First-principles data

compound	symmetry	functional	remark	result
CsK3Au2Bi2	Pm	TASK	doubtful	harmonic average of the effective mass of holes over crystal directions 2.575 m0
C12H12N2S2	P-1, No. 2	rVV10	-	harmonic average of the effective mass of holes over crystal directions 1.850 m0
BaSeCl	Immm, No. 71	r²SCAN	doubtful	harmonic average of the effective mass of holes over crystal directions 1.625 m0
Sn5S2SeTe2	I4mm	mTASK	-	harmonic average of the effective mass of holes over crystal directions 0.197 m0; median of the optical transition energies 2.186 eV
BaAg2SiSe4	I-42m, No. 121	TASK	-	harmonic average of the effective mass of holes over crystal directions 0.459 m0
SrCaS2	R-3m	PBEsol+D3(BJ)	-	harmonic average of the effective mass of holes over crystal directions 0.468 m0
NaAlSnPbO6	R3, No. 146	TASK	doubtful	harmonic average of the effective mass of holes over crystal directions 3.541 m0
BaCuBiTe3 (barium copper bismuth telluride)	P21/m, No. 11	AK13	doubtful	harmonic average of the effective mass of holes over crystal directions 1.157 m0